Simulation summary

Task: estimate the r²SCAN result for Sr2AlO3F (P4/nmm) (at 600 K).
Answer: cubic forces at classical thermal displacements percent of harmonic 19, four phonon percent of heat carrying phonons scattering 14 and tunnelling percent of conductivity 15

Q: What does r²SCAN give for CuMg14AlO16 (Pmmm) (at 300 K)?
A: The cubic forces at classical thermal displacements percent of harmonic is 13 and the four phonon percent of heat carrying phonons scattering is 12.

Q: What does r²SCAN give for NaNdS2 (R-3m) (at 300 K)?
A: The cubic forces at classical thermal displacements percent of harmonic is 21, the four phonon percent of heat carrying phonons scattering is 11 and the tunnelling percent of conductivity is 3.

Task: estimate the r²SCAN result for BeSeO3·H2O (P212121) (at 300 K).
Answer: cubic forces at classical thermal displacements percent of harmonic 16

Q: What does r²SCAN give for Ga3SiCN3 (Pm) (at 300 K)?
A: The cubic forces at classical thermal displacements percent of harmonic is 13, the four phonon percent of heat carrying phonons scattering is 3 and the tunnelling percent of conductivity is 0.00.

Task: estimate the r²SCAN result for LiHoO2 (P21/c) (at 600 K).
Answer: cubic forces at classical thermal displacements percent of harmonic 23, four phonon percent of heat carrying phonons scattering 9 and tunnelling percent of conductivity 18

Q: What does r²SCAN give for CaZnO2 (Pnma) (at 300 K)?
A: The cubic forces at classical thermal displacements percent of harmonic is 19, the four phonon percent of heat carrying phonons scattering is 17 and the tunnelling percent of conductivity is 15.

Task: estimate the r2SCAN+rVV10 result for CaAl4Te7 (Pmn21) (at 300 K).
Answer: cubic forces at classical thermal displacements percent of harmonic 19, four phonon percent of heat carrying phonons scattering 8 and tunnelling percent of conductivity 7

Task: estimate the r2SCAN+U result for AlWO4 (Cmmm) (at 300 K).
Answer: cubic forces at classical thermal displacements percent of harmonic 13, four phonon percent of heat carrying phonons scattering 4 and tunnelling percent of conductivity 2

Task: estimate the r²SCAN result for MgTiO3 (P-1) (at 600 K).
Answer: cubic forces at classical thermal displacements percent of harmonic 21, four phonon percent of heat carrying phonons scattering 14 and tunnelling percent of conductivity 10

Task: estimate the r2SCAN+U result for Li3Ni2SbO6 (C2/m) (at 300 K).
Answer: cubic forces at classical thermal displacements percent of harmonic 16, four phonon percent of heat carrying phonons scattering 19 and tunnelling percent of conductivity 11

Q: What does r²SCAN give for CaNbSbO6 (P-31c) (at 600 K)?
A: The cubic forces at classical thermal displacements percent of harmonic is 20, the four phonon percent of heat carrying phonons scattering is 10 and the tunnelling percent of conductivity is 16.

Task: estimate the r2SCAN+rVV10 result for CrSBr (Pmmn) (at 600 K).
Answer: cubic forces at classical thermal displacements percent of harmonic 22, four phonon percent of heat carrying phonons scattering 18 and tunnelling percent of conductivity 2

Q: What does r²SCAN give for PtGaTaO6 (P42nm) (at 600 K)?
A: The cubic forces at classical thermal displacements percent of harmonic is 20, the four phonon percent of heat carrying phonons scattering is 8 and the tunnelling percent of conductivity is 9.

Q: What does r2SCAN+U give for NbVO4 (P2/c) (at 600 K)?
A: The cubic forces at classical thermal displacements percent of harmonic is 21, the four phonon percent of heat carrying phonons scattering is 8 and the tunnelling percent of conductivity is 15.

Q: What does r²SCAN give for Li3CeBi2 (P-3m1) (at 300 K)?
A: The cubic forces at classical thermal displacements percent of harmonic is 21, the four phonon percent of heat carrying phonons scattering is 25 and the tunnelling percent of conductivity is 2.